{"compound": "Fr4Mg2Se3O", "space_group": "Cm, #8", "method": "mTASK", "remark": "doubtful", "hole effective mass (harmonic mean over directions) [mₑ]": 3.254}
{"compound": "ordered InSe0.25S0.75", "system": "ultrathin sheet", "method": "vdW-DF-C09", "hole effective mass (harmonic mean over directions) [mₑ]": 4.308}
{"compound": "Rb2ZnSnTe4", "space_group": "I-42m, #121", "system": "[001] axis strained uniaxially by -1.5%", "method": "DFT (LDA)", "hole effective mass (harmonic mean over directions) [mₑ]": 0.674}
{"compound": "SbS2", "space_group": "C2/m", "method": "r2SCAN+D3(BJ)", "hole effective mass (harmonic mean over directions) [mₑ]": 0.339}
{"compound": "filled beta-cristobalite-type CsTaN2", "method": "mBJ", "remark": "doubtful", "hole effective mass (harmonic mean over directions) [mₑ]": 0.637}
{"compound": "Sn2Pb3SeTe4", "space_group": "R3m, #160", "method": "optB86b-vdW", "remark": "doubtful", "hole effective mass (harmonic mean over directions) [mₑ]": 0.100}
{"compound": "Sn3SiS4Se4", "space_group": "P2/m, #10", "system": "+0.75% biaxial strain parallel to (100)", "method": "r2SCAN+D3(BJ)", "hole effective mass (harmonic mean over directions) [mₑ]": 0.958, "elastic strain energy [meV/atom]": 1.274, "avg. in-plane stress (+ = tension) [GPa]": 1.175}
{"compound": "MgCd2SbClI2", "space_group": "Pm, #6", "method": "EV93", "hole effective mass (harmonic mean over directions) [mₑ]": 0.352}
{"compound": "scheelite-type YVO4", "system": "-2.4% biaxial strain parallel to (100)", "method": "OFR2", "remark": "doubtful", "hole effective mass (harmonic mean over directions) [mₑ]": 2.052}
{"compound": "Li2Ta2Se3S", "space_group": "P3m1, #156", "method": "optB88-vdW", "hole effective mass (harmonic mean over directions) [mₑ]": 0.684}
{"compound": "AgHg2InS4", "space_group": "Pmn2_1, #31", "method": "DFT-r2SCAN", "hole effective mass (harmonic mean over directions) [mₑ]": 0.184}
{"compound": "ordered PbS0.2Te0.8", "space_group": "R3m, #160", "method": "PBEsol+U", "hole effective mass (harmonic mean over directions) [mₑ]": 0.782}